First-principles data

r²SCAN+rVV10 run on K4HfSe4 (P42/nmc) finished: volume of the conventional unit cell = 612.7 Å³, number of atoms in the cell = 18
r²SCAN run on Zr2Ga2AlC4 (P63/mmc) finished: cell volume = 220.5 Å³, number of formula units Z = 2